Calculated properties

monoclinic InGa₃N₃As (Cm) was studied in SevenNet-l3i5 (machine-learned potential), where its unit-cell volume (16 atoms) equals 247.6 Å³. orthorhombic Sr₂Ga₃Si (Fmmm) was studied in DFT-r2SCAN, where its volume of the conventional unit cell equals 1189 Å³ and its number of formula units Z equals 8.